Computed values

Q: What does r²SCAN give for Au1 Nb4 Ta5 (#123)?
A: The unit-cell volume (10 atoms) is 179.4 Å³ and the volume per atom is 17.94 Å³.

Q: What does r2SCAN+rVV10 give for C₁₅H₁₆N₂O (#9)?
A: The unit-cell volume is 1149 Å³ and the number of atoms in the cell is 136.

Task: estimate the r²SCAN result for Fe1 Ga1 Ta4 (#124).
Answer: cell volume V 196.6 Å³ and number of atoms in the cell 12

Q: What does r²SCAN give for AgHgPuO5 (C2/c)?
A: The unit-cell volume (32 atoms) is 533.4 Å³ and the volume per atom is 16.67 Å³.

Task: estimate the AM05 result for simple cubic elemental antimony.
Answer: cell volume V (1 atom) 28.95 Å³

Q: What does PET-OMat-S (machine-learned potential) give for Al3 Co3 Li3 Nb2 Ta1 (#9)?
A: The volume of the conventional unit cell (Z = 4) is 654.7 Å³.

Task: estimate the r2SCAN+rVV10 result for As4 Bi1 La5 (#166).
Answer: unit cell volume (hexagonal axes, Z = 3) 921.0 Å³

Task: estimate the r2SCAN+rVV10 result for Cl6 In2 Pt1 (#225).
Answer: volume of the conventional unit cell (Z = 4) 907.6 Å³

Q: What does r2SCAN+rVV10 give for Hf1 O6 Si1 Sn2 (#146)?
A: The cell volume V (hexagonal axes) is 453.4 Å³ and the number of atoms in the cell is 30.

Task: estimate the LDA result for Al2 In1 N1 Sb2 (#119).
Answer: conventional cell volume 260.8 Å³ and number of formula units Z 2

Q: What does PBE give for Ag1 Bi1 Sr1 (#194)?
A: The unit cell volume is 185.7 Å³ and the number of formula units Z is 2.

Q: What does PBEsol give for Cd3Zn3S5Se (P3m1)?
A: The unit cell volume (Z = 1) is 269.7 Å³.

Task: estimate the PBEsol result for BeAg2SnSe4 (I-4).
Answer: unit-cell volume 381.3 Å³, number of formula units Z 2 and volume per atom 23.83 Å³

Task: estimate the SevenNet-l3i5 (machine-learned potential) result for Bi2 Hf6 Hg1 (#189) (remark: doubtful: it relaxed to a cell whose proportions differ from the given one's by over 8%).
Answer: unit cell volume (9 atoms) 205.3 Å³

Q: What does r2SCAN+U give for magnesium dimolybdate (#14)?
A: The conventional cell volume is 633.6 Å³, the number of formula units Z is 4 and the volume per atom is 15.84 Å³.

Task: estimate the SCAN+rVV10 result for Co2 Mg1 (#227).
Answer: volume of the unit cell (Z = 8) 308.5 Å³